With HSE, we obtain for Sn$_{2}$Ge$_{2}$TeSe$_{3}$ in Cm (remark: doubtful: it includes the strain energy of another functional's geometry) an energy of mixing from SnGeTe2 and SnGeSe2 in the Pm structure of -4.661 meV/atom.